r²SCAN run on monoclinic calcium monocarbide (CaC) [#12] finished: ρ(300 K) for 8 nm × 8 nm wire (r2SCAN, SOC-corrected where applicable) = 28.6 μΩ cm, τ_Drude (300 K, r2SCAN, SOC-corrected where applicable) = 15.4 fs, Ziman resistivity ρe-ph at T = 77 K (r²SCAN plus SOC correction, if any) = 3.52 μΩ cm, plasma energy ħω_p calculated with r2SCAN, including any SOC shift = 3.25 eV, d ln ρe-ph/dT at room temperature (r2SCAN, SOC-corrected where applicable) = 0.399 % per K, ratio of the resistivity along the least conductive direction to that along the most conductive = 7.51